Na4In3AlTe8 (space group P-4) | r2SCAN+rVV10 | net magnetic moment μ: 0.00 Bohr magnetons per atom
V$_{4}$MoFe (space group P4/mmm) | r2SCAN | formation energy per atom: -0.10 eV/atom